Calculated properties

crystal	symmetry	functional	unit-cell volume (Z = 1) [Å³]
Li3AgLu4Se8	P-3m1	r2SCAN	361.8